According to r²SCAN, BaTa(BF4)F6 (P2/c) has a zz component of the Ba electric-field-gradient tensor in its principal axis system of -5.52 ×10²¹ V/m², a (V_xx − V_yy)/V_zz at the Ba site of 0.47, a Ba quadrupolar coupling magnitude of 31.5 MHz, a highest-frequency Ba NQR line of 16.3 MHz, a zz component of the Ta electric-field-gradient tensor in its principal axis system of -8.29 ×10²¹ V/m² and a (V_xx − V_yy)/V_zz at the Ta site of 0.14.

According to r²SCAN, Y2AuSe (Cmcm) has a zz component of the Se electric-field-gradient tensor in its principal axis system of 3.48 ×10²¹ V/m² and a (V_xx − V_yy)/V_zz at the Se site of 0.38.

At the r2SCAN+rVV10 level, potassium hexabromoselenate (P4/mnc) shows a zz component of the K electric-field-gradient tensor in its principal axis system of 1.03 ×10²¹ V/m², a (V_xx − V_yy)/V_zz at the K site of 0.27, a K quadrupolar coupling magnitude of 1.51 MHz, a highest-frequency K NQR line of 0.762 MHz, a zz component of the Se electric-field-gradient tensor in its principal axis system of 1.50 ×10²¹ V/m² and a (V_xx − V_yy)/V_zz at the Se site of 0.00.

At the r²SCAN level, La2Ni4AlSi3 (P-4m2) shows a zz component of the La electric-field-gradient tensor in its principal axis system of 6.32 ×10²¹ V/m², a (V_xx − V_yy)/V_zz at the La site of 0.29, a La quadrupolar coupling magnitude of 31.5 MHz, a highest-frequency La NQR line of 6.69 MHz, a zz component of the Al electric-field-gradient tensor in its principal axis system of -1.65 ×10²¹ V/m² and a (V_xx − V_yy)/V_zz at the Al site of 0.00.

According to r²SCAN, HfPd6Al5 (Immm) has a zz component of the Hf electric-field-gradient tensor in its principal axis system of -3.96 ×10²¹ V/m², a (V_xx − V_yy)/V_zz at the Hf site of 0.68, a Hf quadrupolar coupling magnitude of 323 MHz and a highest-frequency Hf NQR line of 65.8 MHz.

At the r²SCAN level, ScSnF7 (P21/c) shows a zz component of the Sc electric-field-gradient tensor in its principal axis system of 1.56 ×10²¹ V/m², a (V_xx − V_yy)/V_zz at the Sc site of 0.92, a Sc quadrupolar coupling magnitude of 8.32 MHz, a highest-frequency Sc NQR line of 1.62 MHz, a zz component of the Sn electric-field-gradient tensor in its principal axis system of -3.33 ×10²¹ V/m² and a (V_xx − V_yy)/V_zz at the Sn site of 0.59.

According to r²SCAN, Sc2BiS (R3m) has a zz component of the Bi electric-field-gradient tensor in its principal axis system of -28.3 ×10²¹ V/m², a (V_xx − V_yy)/V_zz at the Bi site of 0.00, a Bi quadrupolar coupling magnitude of 288 MHz, a highest-frequency Bi NQR line of 48.1 MHz, a zz component of the S electric-field-gradient tensor in its principal axis system of -1.56 ×10²¹ V/m² and a (V_xx − V_yy)/V_zz at the S site of 0.00.

According to r²SCAN, CoNiPd3 (P21/m) has a zz component of the Co electric-field-gradient tensor in its principal axis system of 5.85 ×10²¹ V/m², a (V_xx − V_yy)/V_zz at the Co site of 0.09, a Co quadrupolar coupling magnitude of 59.4 MHz, a highest-frequency Co NQR line of 12.7 MHz, a zz component of the Ni electric-field-gradient tensor in its principal axis system of -1.74 ×10²¹ V/m² and a (V_xx − V_yy)/V_zz at the Ni site of 0.95.

According to r2SCAN+rVV10, Ag2HgGeTe2S2 (Fmm2) has a zz component of the Te electric-field-gradient tensor in its principal axis system of -51.3 ×10²¹ V/m², a (V_xx − V_yy)/V_zz at the Te site of 0.72, a zz component of the S electric-field-gradient tensor in its principal axis system of 12.1 ×10²¹ V/m², a (V_xx − V_yy)/V_zz at the S site of 0.04, a S quadrupolar coupling magnitude of 20.4 MHz and a highest-frequency S NQR line of 10.2 MHz.

According to r²SCAN, Cu2O(PO4) (Pnnm) has a zz component of the P electric-field-gradient tensor in its principal axis system of 3.90 ×10²¹ V/m² and a (V_xx − V_yy)/V_zz at the P site of 0.80.

According to r²SCAN, Ni6Al2B (Fm-3m) has a zz component of the Ni electric-field-gradient tensor in its principal axis system of -0.50 ×10²¹ V/m², a (V_xx − V_yy)/V_zz at the Ni site of 0.00, a Ni quadrupolar coupling magnitude of 1.95 MHz, a highest-frequency Ni NQR line of 0.976 MHz, a zz component of the Al electric-field-gradient tensor in its principal axis system of 0.00 ×10²¹ V/m² and a zz component of the B electric-field-gradient tensor in its principal axis system of 0.00 ×10²¹ V/m².

At the r²SCAN level, Li3MnTi2Se6 (P-1) shows a zz component of the Mn electric-field-gradient tensor in its principal axis system of 1.69 ×10²¹ V/m², a (V_xx − V_yy)/V_zz at the Mn site of 0.08, a Mn quadrupolar coupling magnitude of 13.5 MHz, a highest-frequency Mn NQR line of 4.04 MHz, a zz component of the Ti electric-field-gradient tensor in its principal axis system of 2.46 ×10²¹ V/m² and a (V_xx − V_yy)/V_zz at the Ti site of 0.91.